Simulation summary

1. strontium aluminum arsenide Sr3AlAs3 (space group Cmce), Sr 3d level, reference: strontium, in space group 225: r²SCAN electron binding energy with the valence band edge E_v taken as zero 133.01 eV, core-electron binding energy shift (ΔCEBE) -1.19 eV, core-level shift excluding final-state screening -1.93 eV, final-state relaxation component of ΔBE 0.74 eV
2. zirconium triselenide (space group Cmcm), Se 3d level, reference: 2H-NbSe2, in space group 194: r²SCAN electron binding energy with the valence band edge E_v taken as zero 53.67 eV, core-electron binding energy shift (ΔCEBE) 0.57 eV, core-level shift excluding final-state screening 0.13 eV, final-state relaxation component of ΔBE 0.44 eV
3. barium zirconium titanium oxide Ba4Zr3TiO12 (space group P4/mmm), Zr 3d5/2 level: HSE06 electron binding energy with the valence band edge E_v taken as zero 177.62 eV